DFT results

Within r2SCAN, Ga₂InLa₂ (#12) is found to have an enthalpy of formation of -0.69 eV atom⁻¹.
Within r2SCAN, BaO₆PoTe (#149) is found to have an enthalpy of formation of -1.64 eV atom⁻¹.